DFT results

| compound | symmetry | theory | result |
|---|---|---|---|
| Cd2Ge3O8 | C2/m, monoclinic | DFT-r2SCAN | enthalpy of formation -1.7 eV per atom |
| C16H17N3O4 | P-1 | r2SCAN+rVV10 | energy spacing of the two uppermost valence bands 0.19 eV |
| monoclinic titanium niobium oxide | - | r2SCAN+U | G-modulus 68 GPa; Young's modulus 180 GPa |
| CdCaTe2 | P4/mmm | DFT (LDA) | bulk modulus 51 GPa |